First-principles data

Within r2SCAN+rVV10 with HSE06 band edges, the Mo2C(010) (Pbcn)/Si2N2O(110) (Cmc2_1) interface (remark: this method failed a lab check: a barrier's change between two metals on one substrate) is found to have an electron barrier of 3.23 eV and a hole barrier of 3.43 eV.

Within r2SCAN+rVV10 with HSE06 band edges, the CoGa(110) (Pm-3m)/BeTe(110) (F-43m) interface (remark: this method failed a lab check: a barrier's change between two metals on one substrate) is found to have an electron barrier of 1.04 eV and a hole barrier of 1.35 eV.

Within r2SCAN+rVV10 with HSE06 band edges, the NbSe2(0001) (P6_3/mmc)/HfPdSn(110) (F-43m) interface (remark: this method failed a lab check: a barrier's change between two metals on one substrate) is found to have an electron barrier of 0.112 eV and a hole barrier of 0.468 eV.

Within r2SCAN+rVV10 with HSE06 band edges, R-3m Pt3Te4(0001) on Pnnm RuAs2(010) (remark: this method failed a lab check: a barrier's change between two metals on one substrate) is found to have an electron barrier of 0.02 eV and a hole barrier of 0.98 eV.

Zn(0001) on MgTiO3(10−14) (ilmenite structure) was studied in r2SCAN+rVV10 with HSE06 band edges, where its electron barrier equals 0.90 eV.

Within r2SCAN with hybrid band edges, the a-AlN/GaSb insulator-semiconductor interface (remark: a learned potential made the glass; this method failed its lab check) is found to have an electron barrier of 1.417 eV and a hole barrier of 1.705 eV.

InGaP2(110) with a Ti2Cu3 overlayer was studied in r2SCAN with HSE06 band edges (remark: this method failed its lab check), where its electron barrier equals 0.84 eV and its hole barrier equals 0.89 eV.

Within r2SCAN with HSE06 band edges, Si(111) with a ZrGa2 overlayer (remark: this method failed its lab check) is found to have an electron barrier of 0.22 eV and a hole barrier of 0.90 eV.

InAlAs2(001) with a LaPd5 overlayer was studied in r2SCAN with HSE06 band edges (remark: this method failed its lab check), where its electron barrier equals 0.61 eV and its hole barrier equals 0.75 eV.

Within r2SCAN+rVV10 with HSE06 band edges, the PdAs2(111) (Pa-3)/WS2(0001) (P6_3/mmc) interface (remark: this method failed a lab check: a barrier's change between two metals on one substrate) is found to have an electron barrier of 0.40 eV and a hole barrier of 1.11 eV.

TaMoN on c-BN(001) was studied in r2SCAN with HSE06 band edges (remark: this method failed its lab check), where its electron barrier equals 2.31 eV and its hole barrier equals 3.47 eV.

Within r2SCAN+rVV10 with HSE06 band edges, the AuSn4(001) (Ccce)/AlGa3N4(010) (Cm) [wurtzite (11-20)] interface (remark: this method failed a lab check: a barrier's change between two metals on one substrate) is found to have an electron barrier of 1.45 eV and a hole barrier of 2.29 eV.